First-principles data

## amorphous germanium-antimony-tellurium (21 at.% Ge, 13 at.% Sb and 66 at.% Te)
r²SCAN+rVV10 results
remark: a learned potential made the glass
isochoric specific heat capacity from harmonic phonons at 100 K: 0.176 J g⁻¹ K⁻¹
isochoric specific heat capacity from harmonic phonons at 150 K: 0.196 J g⁻¹ K⁻¹
isochoric specific heat capacity from harmonic phonons at 200 K: 0.204 J g⁻¹ K⁻¹
isochoric specific heat capacity from harmonic phonons at 250 K: 0.208 J g⁻¹ K⁻¹
isochoric specific heat capacity from harmonic phonons at 300 K: 0.211 J g⁻¹ K⁻¹
isochoric specific heat capacity from harmonic phonons at 400 K: 0.213 J g⁻¹ K⁻¹

## ordered Rb0.5Li0.5GaS2 (space group I-4), +2% isotropic strain within the (100) plane
HSE06 results
softest optical mode frequency at q = 0 (negative if unstable): -36.93 1/cm

## C6H2N2S2 (space group P-1)
r²SCAN+rVV10 results
elastic modulus c45: -3.1 GPa
elastic modulus c46: 1.7 GPa
elastic modulus c56: -0.7 GPa

## Cs2AcU3O12 (space group R-3m)
r2SCAN results
net spin moment with SOC: 0.00 μB per formula unit